Within r2SCAN+rVV10, Ac2InK3S6 (C2/m, No. 12) is found to have an atomic volume of 28.4 Å³/atom.
Al2As3In4N3 (P3m1, No. 156) (under 1.5 GPa) was studied in PET-MAD-S 1.6 (machine-learned potential), where its atomic volume equals 19.3 Å³/atom.